First-principles data

Compound, Space group, Functional, Result
SrMgSF2, "P4mm, no. 99", HSE06+BSE, RI at 589 nm (incl. excitons) 1.948
RhCu, "I4_1/amd, no. 141", DFT-LDA, DOS within ~0.2 eV of E_F 1.353 states/eV per atom; average electron speed at the Fermi level 2.234 10⁵ m/s
Ti2Pd2In, "P4_2/mnm, no. 136", r2SCAN meta-GGA, volume-specific absorption cross-section σ_abs/V of a small sphere in H₂O (400–700 nm) 16 μm²/μm³; volume-specific absorption cross-section σ_abs/V of a small sphere in H₂O (700–1350 nm) 3.7 μm²/μm³
K3Ag2PdCl9, P-3m1, r2SCAN+rVV10, "L* value 64; a* value 2; CIELAB b* (+ yellow, − blue) 32; CIELAB chroma C* 32"
Ba2PdZn3Sn4, P-4m2, r2SCAN meta-GGA, ε′(633 nm) 1.5; imaginary part of the dielectric function at 633 nm 18
CaZnOS, "P6_3mc, no. 186", r2SCAN meta-GGA, C11 139 GPa; C12 57.8 GPa; C13 51.4 GPa; C33 111 GPa; C44 36.4 GPa
C6H4Cl2CuN2S, P21/m, r2SCAN+rVV10, mean Bader atomic volume of copper 10.4 Å^3; mean Bader atomic volume of carbon 10.4 Å^3; mean Bader atomic volume of nitrogen 12.3 Å^3; mean Bader atomic volume of hydrogen 5.8 Å^3; mean Bader atomic volume of sulfur 17.6 Å^3; mean Bader atomic volume of chlorine 27.9 Å^3
Ca(N3)2, Fddd, AFQMC on cohesion (against r2SCAN), change in cohesive energy on going from DFT to auxiliary-field QMC -0.09 eV per atom
Y2PtAl, "P2_1/m, no. 11", r2SCAN meta-GGA, interband part of Im ε(ω) at a photon energy of 0.5 eV 60; interband part of Im ε(ω) at a photon energy of 0.75 eV 53; interband part of Im ε(ω) at a photon energy of 1 eV 40; interband part of Im ε(ω) at a photon energy of 1.25 eV 29; interband part of Im ε(ω) at a photon energy of 1.5 eV 22; interband part of Im ε(ω) at a photon energy of 2 eV 13
Rb2PdI2Br4, "I4/mmm, no. 139", r2SCAN+rVV10, m_e* 0.16 m_0
KIrIO6, "P312, no. 149", r2SCAN meta-GGA, m_e* 7.40 m_0
Ga3Al2P3As2, "Imm2, no. 44", N12, calculated band gap E_g 1.46 eV